Compound  Symmetry  Case  Method  Remark  Hole eff. mass (directional harmonic avg.) [mₑ]
Na2TaNbO6  P4/mmm  -3% biaxial strain in the (001) plane  GGA-PBE  doubtful  1.624
tetragonal Cd2HgSe3  No. 119  -  mBJ  -  0.297
BN  F-43m  -  RPBE  -  0.534
SiGe5N8  Pm  -  DFT-LDA  -  1.494